Simulation summary

According to GGA-PBEsol, Zr2VO5(PO4) (Aem2) has a magnetic moment of 0.00 μB/formula unit.
According to r²SCAN, Sn2Ta2O7 (Fd-3m) has a magnetic moment of 0.00 μB/formula unit.
According to GGA-PBEsol, C15 ZrMn2 (Fd-3m) has a total magnetic moment per formula unit of 1.37 μ_B.
At the HSE06 level, Cu4W5O17 (P-1) shows a total magnetic moment of 0.00 μB/formula unit.
At the r²SCAN level, KCa$_{6}$O$_{6}$(O$_{2}$) (No. 14) (remark: the magnetic order is undecided) shows a total spin moment of 0.99 μB/formula unit.
According to r2SCAN+rVV10, IrCo2Ni2Al5 (P4mm) (remark: another spin order may be lower) has a net magnetic moment of 1.45 μB/formula unit.
At the r²SCAN level, BaCu$_{2}$Ge$_{2}$ (No. 139) shows a magnetic moment of 0.00 μB/formula unit.
According to r2SCAN+U, ZnNi$_{2}$ZrO$_{5}$ (No. 5) (remark: the magnetic order is undecided) has a total spin moment per formula unit of 0.00 μB.